Computed values

Boltzmann equation in r2SCAN gives cubic pyrochlore calcium pyrotantalate a Wigner coherence term as a fraction of the total lattice thermal conductivity at 300 K (r2SCAN, Boltzmann transport) of 20.00 %, a lattice thermal conductivity anisotropy ratio κ_max/κ_min at 300 K (BTE, r2SCAN) of 1.00, a smallest principal value of the lattice thermal conductivity tensor at 300 K calculated with the r²SCAN functional of 3.29 W m⁻¹ K⁻¹, an average frequency-normalised phonon linewidth at 300 K (Boltzmann transport, r2SCAN) of 3.70 % and a direction-averaged lattice contribution to the thermal conductivity at 300 K from Boltzmann transport theory at the r2SCAN level of 3.29 W m⁻¹ K⁻¹.
r2SCAN+U+rVV10 gives Cl6NaSnTi (C2/c, #15) a magnitude of the Ti spin magnetic moment with spin-orbit coupling of 0.83 μ_B.
DFT-r2SCAN gives Mg2Ni2Sn (C2/c, #15) an ε_2^inter(3 eV) of 13 and an ε_2^inter(5 eV) of 6.3.
r2SCAN+rVV10 predicts that K3S3Tl (C2/m, #12) has a conduction-band effective mass at 20° from the normal to the (001) plane of 0.32 mₑ, a b-axis electron effective mass of 0.41 mₑ and a conduction-band effective mass at 17° from [10−1] of 0.64 mₑ.